DFT (r2SCAN) run on Y₂GaAlGe [Pmmn] finished: unscreened plasma energy of free electrons = 2.72 eV, least unscreened plasma energy over polarisations = 2.56 eV, lowest plasmon = 14.26 eV, plasmonic quality −ε1/ε2 at 633 nm = 0.07, sunlight absorbed by an opaque piece = 47 %, daylight through a 10 nm film = 32 %
r²SCAN+SOC run on Sr₂Ir₄InGe₃ [P-4m2], neutral Ge_Ir center (site 1 of 3), 30 atoms per supercell, pure elements as reference (remark: doubtful: it includes the strain energy of another functional's geometry) finished: formation energy = 1.8 eV
r²SCAN+rVV10 run on PbMgIn2Br6 [R3] finished: energy above hull = 67 meV/atom, cohesive energy = 2.97 eV/atom, density = 4.77 g/cm³, formation energy with spin-orbit coupling = -1.028 eV/atom
mBEEF run on LiC₂O₂ [C2/m], +1% biaxial strain parallel to (010) finished: theoretical smallest direct gap = 2.959 eV
DFT (r2SCAN) run on NaRhTe₂ [P-3m1] finished: mean lattice thermal conductivity at 300 K = 4.761 W/(m K), lattice thermal conductivity across the c axis at 300 K = 6.405 W/(m K), lattice thermal conductivity along the c axis at 300 K = 1.474 W/(m K), mean lattice thermal conductivity at 300 K with a single isotope of each element = 4.836 W/(m K)
DFT (LDA) run on BaSc₂Y [P4/mmm] finished: density of states within about 0.2 eV of the Fermi level = 2.333 states/eV per atom, mean Fermi velocity = 1.610 10⁵ m/s
r²SCAN with spin–orbit coupling run on Rb₃PdH₅ [P4/mbm], positive charge carriers (holes) finished: Seebeck coefficient at 900 K (doping 1e+18 per cm³) = 660 μV/K, Seebeck coefficient at 900 K (doping 1e+19 per cm³) = 462 μV/K, Seebeck coefficient at 900 K (doping 1e+20 per cm³) = 268 μV/K, Seebeck coefficient at 900 K (doping 1e+21 per cm³) = 101 μV/K
DFT (r2SCAN) run on YZn₁₁Ge [C2/m] finished: volume = 16 Å³/atom
DFT (r2SCAN) run on SrWN₃ [P1], absolute temperature 600 K finished: lattice thermal conductivity (a) = 4.5 W/(m K), lattice thermal conductivity (b) = 2.6 W/(m K), lattice thermal conductivity (c) = 2.5 W/(m K)
r²SCAN+rVV10 run on Y4Te2SeS4 [C2/m] finished: rms displacement at 298 K (Se, a) = 0.174 Å, rms displacement at 298 K (Se, b) = 0.086 Å, rms displacement at 298 K (Se, c) = 0.174 Å, rms displacement at 298 K (S, a) = 0.083 Å, rms displacement at 298 K (S, b) = 0.097 Å, rms displacement at 298 K (S, c) = 0.083 Å
DFT (r2SCAN) run on Nb₈Rh [Fmmm] finished: volume = 17 Å³/atom
optB88-vdW run on K₂CdSnI₆ [R3] finished: hole mass (harmonic mean over directions) = 0.751 m_e
DFT (r2SCAN) run on Ta₂Ir₂GaSb [I-42d], absolute temperature 300 K finished: median free path (heat carriers) = 75 nm, median speed (heat carriers) = 2.4 km/s, median lifetime (heat carriers) = 27 ps
DFT-PBEsol run on Rb₂As₂SSe₃ [P1], Ge_As center (site 1 of 2), 1 in every 8 substituted finished: net spin moment of the cell = 1 μB, largest spin moment on one atom = 0.173 μB
r²SCAN+D3(BJ) run on HfTiVS6 [P3m1] finished: density = 4.430 g/cm³, mean distance to the nearest neighbour = 2.441 Å, lattice constant a = 3.445 Å, lattice constant c = 17.13 Å, mean distance from the S site to its 3 nearest neighbours = 2.441 Å
r²SCAN+rVV10 run on Ga₃Ge [Fm-3m] finished: formation energy = 0.3 eV/atom
r²SCAN+rVV10 run on RbNaSnTe₅ [I4/mcm] finished: density = 5.38 g/cm³, energy above competing phases = -8 meV/atom, cohesive energy = 2.85 eV/atom
DFT (r2SCAN) run on In₅Pb₃ [P4/mmm] finished: reflectance (450 nm) = 83 %, reflectance (550 nm) = 84 %, reflectance (633 nm) = 84 %, reflectance (650 nm) = 83 %
r²SCAN+rVV10 run on RbAsSe2 [C2/c] finished: formation energy = -0.7 eV/atom
DFT (r2SCAN) run on monoclinic RuP₄ finished: field gradient Vzz (Ru) = 11.9 ×10²¹ V/m², field gradient's asymmetry (Ru) = 0.68, quadrupole coupling size (Ru) = 133 MHz, highest NQR line (Ru) = 37.0 MHz
hybrid DFT (HSE06) run on Cs2MnTe3 [Cmcm] finished: theoretical band gap = 0.0 eV
r²SCAN+rVV10 run on cubic CuI (110) on cubic GaSb (110) finished: work of separation = 0.81 J/m², shortest distance across = 2.49 Å, interface dipole = 0.02 eV
r²SCAN+rVV10 run on MgAl₂Te₄ [I-4] finished: rms displacement at 298 K (Mg, c) = 0.140 Å, rms displacement at 298 K (Mg, perpendicular to c) = 0.128 Å, rms displacement at 298 K (Al, c) = 0.112 Å, rms displacement at 298 K (Al, perpendicular to c) = 0.119 Å, rms displacement at 298 K (Te, c) = 0.117 Å, rms displacement at 298 K (Te, perpendicular to c) = 0.117 Å
HSE06 with spin–orbit coupling run on 2H-MoSe₂, positive charge carriers (holes) finished: Seebeck coefficient at 300 K (doping 1e+18 per cm³) = 472 μV/K, Seebeck coefficient at 300 K (doping 1e+19 per cm³) = 277 μV/K, Seebeck coefficient at 300 K (doping 1e+20 per cm³) = 115 μV/K, Seebeck coefficient at 300 K (doping 1e+21 per cm³) = 45 μV/K
DFT-PBEsol run on Mg₄SnTe₅ [Immm] finished: lowest optical phonon at the zone centre (negative if imaginary) = 48.52 cm⁻¹
DFT-PBEsol run on V₄SbSe₈ [I-4m2], neutral antisite vanadium on the Se sublattice (7-fold site), 26-atom simulation cell (remark: doubtful: a reported test of magnetic order or of stability may not show what is said of it) finished: mean outward shift of the defect site's first shell of neighbours = -0.303 Å, largest shift of a host atom = 2.092 Å
r²SCAN+rVV10 shifted to the HSE06 gap run on Pb₂OsF₈ [P-1] finished: theoretical onset above band gap = 0.01 eV, onset of direct absorption at 10 per μm = 5.19 eV, direct absorption at 589 nm = 0.00 per μm, efficiency of an ideal solar cell 0.5 μm thick by direct absorption = 3.7 %
r²SCAN shifted to the HSE06 gap run on CuAl5Se8 [P-42m] finished: theoretical onset above band gap = 0.41 eV, onset of direct absorption at 10 per μm = 3.61 eV, direct absorption at 589 nm = 0.00 per μm, efficiency of an ideal solar cell 0.5 μm thick by direct absorption = 9.1 %
r²SCAN+rVV10 and r²SCAN run on Tl₂S₅ [P2₁2₁2₁] finished: electron Frohlich coupling = 2.81, electron polaron binding = 41 meV, electron polaron mass = 1.9 m_e, hole Frohlich coupling = 3.78, hole polaron binding = 55 meV, hole polaron mass = 4.6 m_e
DFT (r2SCAN) run on Ca₂MgZn₁₆ [R3m] finished: mean Bader basin volume (Ca) = 14.0 Å³, mean Bader basin volume (Mg) = 6.3 Å³, mean Bader basin volume (Zn) = 17.0 Å³
DFT (r2SCAN) run on SrPtNpO₆ [P-31c], 237Np Mössbauer effect finished: isomer shift against NpAl2 (Np) = -59 mm/s
DFT-PBEsol run on AgCuCdSnSe4 [I-4] finished: elastic constant C44 = 24.25 GPa, Poisson's ratio (Hill average) = 0.364, longitudinal speed of sound in a polycrystal = 3.720 km/s, transverse speed of sound in a polycrystal = 1.720 km/s, elastic Debye temperature = 195.9 K